## Rh5Ge2Si in Pbam
r²SCAN results
interband ε2 (3 eV): 13
interband ε2 (5 eV): 8.4

## Zn2CuPd in Pmmn
r²SCAN results
interband ε2 (0.5 eV): 22
interband ε2 (0.75 eV): 18
interband ε2 (1 eV): 27
interband ε2 (1.25 eV): 11
interband ε2 (1.5 eV): 7.1
interband ε2 (2 eV): 6.0

## Ni2Mg5Sc4 in P2/m
r²SCAN results
interband ε2 (0.5 eV): 109
interband ε2 (0.75 eV): 64
interband ε2 (1 eV): 37
interband ε2 (1.25 eV): 23
interband ε2 (1.5 eV): 16
interband ε2 (2 eV): 12

## Pt2AgAu in C2/m
r²SCAN results
interband ε2 (3 eV): 9.6
interband ε2 (5 eV): 5.8

## GaMg2Ca5 in Pbam
r²SCAN results
interband ε2 (0.5 eV): 99
interband ε2 (0.75 eV): 54
interband ε2 (1 eV): 33
interband ε2 (1.25 eV): 19
interband ε2 (1.5 eV): 12
interband ε2 (2 eV): 7.9

## AlIr5Ta4 in Pmmm
r²SCAN results
interband ε2 (3 eV): 23
interband ε2 (5 eV): 14

## Ga2Pd4ScY in P-6m2
r²SCAN results
interband ε2 (3 eV): 11
interband ε2 (5 eV): 8.2

## ZnCuIrMg3Y3 in P-6
r²SCAN results
interband ε2 (0.5 eV): 83
interband ε2 (0.75 eV): 50
interband ε2 (1 eV): 36
interband ε2 (1.25 eV): 22
interband ε2 (1.5 eV): 23
interband ε2 (2 eV): 17

## Al8ZrC7 in R-3m
r²SCAN results
interband ε2 (0.5 eV): 0.42
interband ε2 (0.75 eV): 0.23
interband ε2 (1 eV): 0.43
interband ε2 (1.25 eV): 0.68
interband ε2 (1.5 eV): 2.5
interband ε2 (2 eV): 4.2

## La2Ga3Al3 in Pm
r²SCAN results
interband ε2 (3 eV): 14
interband ε2 (5 eV): 10

## CrAl4 in I4/m
r²SCAN results
interband ε2 (3 eV): 25
interband ε2 (5 eV): 9.5

## Au2Y2Si3 in Cmcm
r²SCAN results
interband ε2 (3 eV): 16
interband ε2 (5 eV): 8.3

## In3PdRu2Sc3 in P-62m
r²SCAN results
interband ε2 (0.5 eV): 91
interband ε2 (0.75 eV): 63
interband ε2 (1 eV): 36
interband ε2 (1.25 eV): 23
interband ε2 (1.5 eV): 15
interband ε2 (2 eV): 17

## Au8Ir in I4/mmm
r²SCAN results
interband ε2 (3 eV): 9.7
interband ε2 (5 eV): 5.2

## La4IrTe3 in Cmmm
r2SCAN+rVV10 results
interband ε2 (3 eV): 8.6
interband ε2 (5 eV): 11

## Fe4ZrHf in F-43m
r²SCAN results
interband ε2 (3 eV): 14
interband ε2 (5 eV): 9.3

## LaTiRh2Al in I-4m2
r²SCAN results
interband ε2 (0.5 eV): 65
interband ε2 (0.75 eV): 51
interband ε2 (1 eV): 30
interband ε2 (1.25 eV): 24
interband ε2 (1.5 eV): 19
interband ε2 (2 eV): 19

## AlMn in Pmma
r²SCAN results
interband ε2 (3 eV): 12
interband ε2 (5 eV): 8.6

## Ga4Cu3La2Ge in P-4m2
r²SCAN results
interband ε2 (0.5 eV): 64
interband ε2 (0.75 eV): 42
interband ε2 (1 eV): 28
interband ε2 (1.25 eV): 21
interband ε2 (1.5 eV): 24
interband ε2 (2 eV): 21

## AlRuNb6 in Pm-3
r²SCAN results
interband ε2 (0.5 eV): 111
interband ε2 (0.75 eV): 83
interband ε2 (1 eV): 63
interband ε2 (1.25 eV): 61
interband ε2 (1.5 eV): 57
interband ε2 (2 eV): 33

## Al2In4Sr3 in C2/m
r²SCAN results
interband ε2 (0.5 eV): 46
interband ε2 (0.75 eV): 24
interband ε2 (1 eV): 19
interband ε2 (1.25 eV): 24
interband ε2 (1.5 eV): 24
interband ε2 (2 eV): 28

## Sn3AgSr in I4mm
r²SCAN results
interband ε2 (0.5 eV): 43
interband ε2 (0.75 eV): 33
interband ε2 (1 eV): 27
interband ε2 (1.25 eV): 21
interband ε2 (1.5 eV): 18
interband ε2 (2 eV): 22

## Au3Pd4Mn in I4/mmm
r²SCAN results
interband ε2 (0.5 eV): 46
interband ε2 (0.75 eV): 44
interband ε2 (1 eV): 32
interband ε2 (1.25 eV): 27
interband ε2 (1.5 eV): 24
interband ε2 (2 eV): 19

## Ta3S2 in Aem2
r²SCAN results
interband ε2 (0.5 eV): 11
interband ε2 (0.75 eV): 15
interband ε2 (1 eV): 14
interband ε2 (1.25 eV): 15
interband ε2 (1.5 eV): 21
interband ε2 (2 eV): 23